crystal, space group, method, remark, result
indium hafnium chloride (In₂HfCl₆), Fm3̄m, r2SCAN+rVV10, -, magnetic moment 0.00 μB per formula unit
yttrium cobalt molybdenum oxide (Y₂CoMoO₆), R3̄, WC, not the ground state, magnetic moment 3.01 μB/formula unit
barium iron platinum oxide (Ba₃Fe₂PtO₉), P6₃mc, DFT (r2SCAN), -, total magnetic moment 0.00 μB per formula unit
La2Lu3Pd2Ag2, I4mm, DFT (r2SCAN), the magnetic order is undecided, total magnetization 0.00 μB per formula unit
Sb₂SiTe₄, R3̄m, vdW-DF3-opt2, -, net moment 0.00 μB/formula unit
nickel selenide (Ni₂Se₃), Pbcn, r2SCAN+rVV10, the magnetic order is undecided, magnetic moment per formula unit 0.00 μB
FeCoTi4O8, F-43m, DFT (PBEsol), doubtful; another spin order may be lower, magnetic moment per formula unit 3.38 μB
Ru2Al3, I4/mmm, r2SCAN+rVV10, -, net moment 0.00 μB/formula unit
cesium sodium chloride (Cs₃Na₂Cl₅), Immm, hybrid DFT (HSE06), -, net magnetic moment 0.00 μB/formula unit
Al₇Ga₈ZnCu₁₅PbTe₃₂, P4̄, HSEsol, -, magnetic moment 0.00 μB per formula unit
CoVRhO4, Imma, PBE+U, -, net moment 0.00 μB/formula unit
rubidium lithium rhodium oxide (Rb₂Li₂RhO₄), C2/m, DFT (PBEsol), -, total magnetic moment 0.99 μB/formula unit
Pa3Ge7Si2, Amm2, DFT (r2SCAN), -, M_tot per f.u. 0.00 μ_B
beryllium cadmium arsenide (Be₂CdAs₂), P3̄m1, hybrid DFT (HSE06), -, total spin moment 0.00 μB/formula unit
KRuS₂O₈, R3̄, DFT (r2SCAN), the magnetic order is undecided, magnetic moment 0.00 μB per formula unit
beryllium gold chromium oxide (Be₂AuCrO₄), R3̄m, r2SCAN+U, -, total spin moment per formula unit 0.00 μB
V-Cr compound V₃Cr₂, I4/mmm, DFT (r2SCAN), -, total magnetic moment 0.92 μB per formula unit
strontium bismuth oxide (Sr₄Bi₆O₁₉), I23, r2SCAN+rVV10, -, total magnetic moment per formula unit 0.00 μB
NiPtO3, R-3, r2SCAN+rVV10, not the ground state, magnetic moment 2.0 μB per formula unit
C14 Laves phase KAu2, P63/mmc, DFT (r2SCAN), -, net magnetic moment 0.00 μB per formula unit
RuMn₂C₆N₆, P3̄1m, DFT (r2SCAN), not the ground state, total spin moment per formula unit 10.00 μB
Ta₂TeSe₃, P3m1, r2SCAN+rVV10, the magnetic order is undecided, net moment 1.55 μB/formula unit
cesium lutetium oxide (CsLuO₂), P6₃/mmc, DFT (PBE), -, total magnetic moment per formula unit 0.00 μB
Fe-Pb compound FePb, Cmmm, SOGGA11, another spin order may be lower, total spin moment per formula unit 2.25 μB
KNpO₁₁N₃, C2/c, DFT (r2SCAN), -, total spin moment 1.00 μB/formula unit
HgCr2S4, Fd-3m, r2SCAN0, -, magnetic moment 6.00 μB per formula unit
platinum manganese, P4/mmm, r2SCAN0, in its own antiferromagnetic order, magnetic moment 0.00 μB per formula unit
Eu2MgZnAl6, C222, optB86b-vdW+U, another spin order may be lower, magnetic moment 14.11 μB/formula unit
InGa3O6, Cm, r2SCANh, -, net moment 0.00 μB/formula unit
CuNiHfO4, P-1, r2SCAN+U, -, net magnetic moment 0.33 μB per formula unit
C₃₀H₂₀Cu₄N₂O₁₆, P1̄, r2SCAN+rVV10, -, net moment 0.00 μB/formula unit
Hf3Cr2N5, I4/mmm, DFT (PBEsol), another spin order may be lower, magnetic moment 5.21 μB/formula unit